DFT results

crystal	space group	functional	tuned share of exact exchange at short range [%]	spread of the Wannier function that it's tuned on [Å²]
BiSb<sub>3</sub>O<sub>8</sub>	#5	an optimally tuned hybrid (PBE-based)	23.9	0.93
RbGaH<sub>2</sub>	#62	an optimally tuned hybrid (PBE-based)	35.5	4.98
thallium chloride	#63	an optimally tuned hybrid (PBE-based)	35.1	2.02
Na<sub>2</sub>LiGa<sub>3</sub>Te<sub>6</sub>	#122	an optimally tuned hybrid (PBE-based)	35.5	3.14
Ga4Al2O9	P-3c1	an optimally tuned hybrid (PBE-based)	26.6	1.19
CdI2-type GeI2	P-3m1	an optimally tuned hybrid (PBE-based)	30.1	3.83
KTlAg<sub>2</sub>S<sub>2</sub>	#129	an optimally tuned hybrid (PBE-based)	26.2	2.33
K3Au3P2	R-3m	an optimally tuned hybrid (PBE-based)	20.0	3.72
Li2ZrTeO6	R3	an optimally tuned hybrid (PBE-based)	26.6	1.34
tetragonal bismuth oxyiodide	#129	an optimally tuned hybrid (PBE-based)	33.4	3.31
Bi<sub>12</sub>TiO<sub>20</sub>	#197	an optimally tuned hybrid (PBE-based)	18.5	1.56
defect chalcopyrite CdAl2Se4	I-4	an optimally tuned hybrid (PBE-based)	35.9	2.66
RbCa<sub>2</sub>InBr<sub>6</sub>	#38	an optimally tuned hybrid (PBE-based)	47.0	1.86
GeO(SO<sub>4</sub>)	#15	an optimally tuned hybrid (PBE-based)	29.0	1.15
LaScTeSe<sub>2</sub>	#62	an optimally tuned hybrid (PBE-based)	32.0	3.47
Cs<sub>2</sub>RbBr<sub>3</sub>	#123	an optimally tuned hybrid (PBE-based)	50.3	2.05